DFT results

## Ta3N2 (P6_3/mmc, no. 194)
r2SCAN+rVV10 results
middle principal plasma frequency normalised by the highest: 1
solar absorptance of a flat surface: 51 %
T_vis (daylight, 10 nm thick film): 26 %
plasmonic figure of merit −ε′/ε″ at 633 nm: 0.00
power reflection coefficient at 633 nm: 52 %
reflectance difference between polarizations at 633 nm: 15 points

## Na2PtIn (P6_3/mmc, no. 194)
r2SCAN results
middle principal plasma frequency normalised by the highest: 1
solar absorptance of a flat surface: 32 %
T_vis (daylight, 10 nm thick film): 53 %
plasmonic figure of merit −ε′/ε″ at 633 nm: 1.49
power reflection coefficient at 633 nm: 59 %
reflectance difference between polarizations at 633 nm: 58 points

## Li2Ba3Fe4As6 (Fmmm), wavelength: 5000, thickness: 10
r2SCAN results
remark: only rough, in a semimetal
middle principal plasma frequency normalised by the highest: 0.99

## LiCa2Ge6 (Amm2, no. 38)
r2SCAN results
middle principal plasma frequency normalised by the highest: 0.94
solar absorptance of a flat surface: 33 %
T_vis (daylight, 10 nm thick film): 32 %
plasmonic figure of merit −ε′/ε″ at 633 nm: 0.44
power reflection coefficient at 633 nm: 67 %
reflectance difference between polarizations at 633 nm: 37 points

## Ca5Si7 (Cmcm)
r2SCAN results
middle principal plasma frequency normalised by the highest: 0.52
solar absorptance of a flat surface: 53 %
plasmonic figure of merit −ε′/ε″ at 1064 nm: 0.30
power reflection coefficient at 1064 nm: 64 %
reflectance difference between polarizations at 1064 nm: 11 points

## Co9Ge4B2 (I-42m, no. 121)
r2SCAN results
middle principal plasma frequency normalised by the highest: 0.51
solar absorptance of a flat surface: 46 %
T_vis (daylight, 10 nm thick film): 25 %
plasmonic figure of merit −ε′/ε″ at 633 nm: 0.01
power reflection coefficient at 633 nm: 55 %
reflectance difference between polarizations at 633 nm: 12 points

## Sr2NiSi (R3m, no. 160)
r2SCAN results
middle principal plasma frequency normalised by the highest: 1
solar absorptance of a flat surface: 43 %
T_vis (daylight, 200 nm thick film): 0.00 %
plasmonic figure of merit −ε′/ε″ at 555 nm: 0.45
power reflection coefficient at 555 nm: 46 %
reflectance difference between polarizations at 555 nm: 26 points